Simulation summary

Compound  Symmetry  Case  Method  Defect formation energy for a midgap Fermi level, minimized over the allowed atomic chemical potentials [eV]
Cu2ZnSiSe3S  Cm  As on Se's site  the study of a defect (r2SCAN, against HSE06's band edges)  0.64
GaTeI  Pnnm  Sb_Te center  the study of a defect (r2SCAN+rVV10, against HSE06's band edges, with one trapped carrier's self-interaction removed)  0.41